Calculated properties

r2SCAN gives Ca2NiPt4Sn3 [No. 115] a formation energy relative to the convex hull of 97 meV per atom, a cohesive energy of 4.82 eV per atom, a density of states at the Fermi energy of 0.45 per eV per atom, an unrenormalised electronic heat capacity coefficient of 10.5 mJ/(mol K²), a ρ_calc of 10.38 g/cm^3 and a formation energy with SOC of -0.664 eV per atom.
r2SCAN predicts that Zr4CuO2 [No. 63] has a formation energy relative to the convex hull of 52 meV per atom, a cohesive energy of 6.31 eV per atom, a density of states at the Fermi energy of 0.45 per eV per atom, an unrenormalised electronic heat capacity coefficient of 7.35 mJ/(mol K²) and a ρ_calc of 7.21 g/cm^3.
r2SCAN predicts that Hf4TiC5 [I4/m] has a formation energy relative to the convex hull of 34 meV per atom, a cohesive energy of 7.85 eV per atom, a density of states at the Fermi energy of 0.12 per eV per atom, an unrenormalised electronic heat capacity coefficient of 2.8 mJ/(mol K²), a ρ_calc of 11.31 g/cm^3 and a formation energy with SOC of -1.032 eV per atom.
r2SCAN gives Zr2Fe3Al [No. 194] a formation energy relative to the convex hull of 0.0 meV per atom, a cohesive energy of 5.14 eV per atom, a density of states at the Fermi energy of 0.57 per eV per atom, an unrenormalised electronic heat capacity coefficient of 8.10 mJ/(mol K²) and a ρ_calc of 6.83 g/cm^3.
r2SCAN+rVV10 predicts that CsRbPo4 [No. 123] has a formation energy relative to the convex hull of 45 meV per atom, a cohesive energy of 2.53 eV per atom, a density of states at the Fermi energy of 0.31 per eV per atom, an unrenormalised electronic heat capacity coefficient of 4.38 mJ/(mol K²), a ρ_calc of 6.42 g/cm^3 and a formation energy with SOC of -0.595 eV per atom.
r2SCAN predicts that Tm2In [P63/mmc] has a formation energy relative to the convex hull of 0.0 meV per atom, a density of states at the Fermi energy of 0.96 per eV per atom, an unrenormalised electronic heat capacity coefficient of 6.78 mJ/(mol K²), a ρ_calc of 9.40 g/cm^3 and a total moment (4f moments not included) of 0.61 μB per formula unit.
r2SCAN+U gives MgFe4P12O36 [No. 1] a formation energy relative to the convex hull of 24 meV per atom, a density of states at the Fermi energy of 0.27 per eV per atom, an unrenormalised electronic heat capacity coefficient of 33.9 mJ/(mol K²) and a ρ_calc of 3.18 g/cm^3.
r2SCAN predicts that YCu3O4 [No. 223] has a formation energy relative to the convex hull of 69 meV per atom, a cohesive energy of 5.02 eV per atom, a density of states at the Fermi energy of 0.35 per eV per atom, an unrenormalised electronic heat capacity coefficient of 6.48 mJ/(mol K²) and a ρ_calc of 6.51 g/cm^3.
r2SCAN gives La4PdAl12 [No. 229] a formation energy relative to the convex hull of 79 meV per atom, a cohesive energy of 4.19 eV per atom, a density of states at the Fermi energy of 0.25 per eV per atom, an unrenormalised electronic heat capacity coefficient of 9.9 mJ/(mol K²) and a ρ_calc of 4.59 g/cm^3.
r2SCAN predicts that TiIr3Zn2 [Cmmm] has a formation energy relative to the convex hull of 7 meV per atom, a cohesive energy of 5.46 eV per atom, a density of states at the Fermi energy of 0.18 per eV per atom, an unrenormalised electronic heat capacity coefficient of 2.52 mJ/(mol K²), a ρ_calc of 15.06 g/cm^3 and a formation energy with SOC of -0.601 eV per atom.
r2SCAN predicts that SrGaSi [No. 194] has a formation energy relative to the convex hull of 0.0 meV per atom, a cohesive energy of 3.65 eV per atom, a density of states at the Fermi energy of 0.34 per eV per atom, an unrenormalised electronic heat capacity coefficient of 2.40 mJ/(mol K²) and a ρ_calc of 4.30 g/cm^3.
r2SCAN predicts that SrLaZn2 [No. 123] has a formation energy relative to the convex hull of 55 meV per atom, a cohesive energy of 2.41 eV per atom, a density of states at the Fermi energy of 0.65 per eV per atom, an unrenormalised electronic heat capacity coefficient of 6.08 mJ/(mol K²) and a ρ_calc of 5.36 g/cm^3.
r2SCAN+rVV10 gives Ca4BiAs2 [No. 122] a formation energy relative to the convex hull of 57 meV per atom, a cohesive energy of 3.71 eV per atom, a density of states at the Fermi energy of 0.68 per eV per atom, an unrenormalised electronic heat capacity coefficient of 11.20 mJ/(mol K²), a ρ_calc of 4.53 g/cm^3 and a formation energy with SOC of -1.222 eV per atom.
r2SCAN gives K6InSn2 [No. 166] a formation energy relative to the convex hull of 0.0 meV per atom, a cohesive energy of 1.78 eV per atom, a density of states at the Fermi energy of 0.36 per eV per atom, an unrenormalised electronic heat capacity coefficient of 7.56 mJ/(mol K²), a ρ_calc of 2.51 g/cm^3 and a formation energy with SOC of -0.223 eV per atom.
r2SCAN predicts that LaMn2SiC [No. 63] has a formation energy relative to the convex hull of 41 meV per atom, a cohesive energy of 4.93 eV per atom, a density of states at the Fermi energy of 0.40 per eV per atom, an unrenormalised electronic heat capacity coefficient of 4.70 mJ/(mol K²) and a ρ_calc of 6.00 g/cm^3.
r2SCAN+rVV10 predicts that Y6AsTe3Se2 [No. 12] has a formation energy relative to the convex hull of 23 meV per atom, a cohesive energy of 5.31 eV per atom, a density of states at the Fermi energy of 0.36 per eV per atom, an unrenormalised electronic heat capacity coefficient of 10.2 mJ/(mol K²), a ρ_calc of 6.01 g/cm^3 and a formation energy with SOC of -1.801 eV per atom.